Calculated properties

tetragonal Pd2Ag2Zn (I4/mmm) was studied in DFT-PBEsol, where its unit cell volume equals 150.2 Å³ and its number of formula units Z equals 2.

Within r2SCANh, monoclinic Ag2HgGeTeSe3 (Cm) is found to have a unit cell volume of 443.4 Å³ and a number of atoms in the cell of 16.

Within DFT-PBEsol, rhombohedral Sr2AuO2Br (R-3m) is found to have a unit cell volume (hexagonal axes, 18 atoms) of 406.3 Å³ and a volume per atom of 22.57 Å³.

Within DFT (r2SCAN), hexagonal RhIrB2 (P-6m2) is found to have a unit cell volume of 42.28 Å³ and a number of atoms in the cell of 4.

Within DFT-PBEsol, cubic AlCo2 (Fd-3m) is found to have a unit cell volume (Z = 8) of 280.6 Å³.

Within DFT (r2SCAN), ZrNiGe (Pnma) is found to have a unit cell volume (Z = 4) of 186.5 Å³.

Within DFT (r2SCAN), tetragonal Nb5Cu2Si (I4/mcm) is found to have a unit cell volume of 507.5 Å³ and a number of formula units Z of 4.

Within DFT (r2SCAN), monoclinic YNi11Si (C2/m) is found to have a unit cell volume of 307.1 Å³, a number of formula units Z of 2 and a volume per atom of 11.81 Å³.

Within DFT (r2SCAN), monoclinic lanthanum(III) oxide (La2O3) (C2/m) is found to have a unit cell volume (Z = 32) of 2923 Å³.

Within PET-OMAD-S (machine-learned potential), monoclinic In8Sn3 (C2/m) is found to have a unit cell volume of 569.4 Å³ and a number of formula units Z of 2.

rhombohedral potassium tetraselenoantimonate (K3SbSe4) (R3c) was studied in r2SCAN+rVV10, where its unit cell volume (hexagonal axes, Z = 6) equals 1508 Å³ and its volume per atom equals 31.41 Å³.

Within DFT-PBEsol, SrNiGe2 (Cmcm) is found to have a unit cell volume (Z = 4) of 308.5 Å³ and a volume per atom of 19.28 Å³.

Within DFT-PBE, PbSe (P63/mmc) is found to have a unit cell volume of 148.0 Å³, a number of atoms in the cell of 4 and a volume per atom of 37.01 Å³.

ZrOSe (R-3m) was studied in r2SCAN+rVV10, where its unit cell volume (hexagonal axes, Z = 6) equals 323.8 Å³.

tetragonal Na2MoOCl5 (I4mm) was studied in DFT-PBEsol, where its unit cell volume equals 453.2 Å³ and its number of formula units Z equals 2.

cubic CrMn2Ru (Fm-3m) was studied in MACE-MPA-0 (machine-learned potential), where its unit cell volume (16 atoms) equals 210.4 Å³.

cubic Mg6BiSbN (F-43m) was studied in SG4, where its unit cell volume (36 atoms) equals 709.9 Å³.

cubic V6IrCo (Pm-3) was studied in PET-OMat-S (machine-learned potential), where its unit cell volume (Z = 1) equals 105.3 Å³.

Within DFT (LDA), bcc ruthenium metal is found to have a unit cell volume of 27.20 Å³ and a number of atoms in the cell of 2.

tetragonal Ni3CuZn4 (I4/mmm) was studied in DFT (r2SCAN), where its unit cell volume equals 188.3 Å³ and its number of formula units Z equals 2.

cubic B4AsP3 (P-43m) was studied in AM05, where its unit cell volume equals 96.20 Å³, its number of formula units Z equals 1 and its volume per atom equals 12.03 Å³.

monoclinic K2ZrSnTe4 (P2/c) was studied in r2SCAN+rVV10, where its unit cell volume equals 543.8 Å³ and its number of atoms in the cell equals 16.

Within DFT-PBEsol, tetragonal NbTi3C2N2 (I4/mmm) is found to have a unit cell volume of 158.5 Å³, a number of formula units Z of 2 and a volume per atom of 9.905 Å³.

Within r2SCAN+rVV10, hexagonal FrMgI3 (P63/mmc) is found to have a unit cell volume (10 atoms) of 407.0 Å³ and a volume per atom of 40.70 Å³.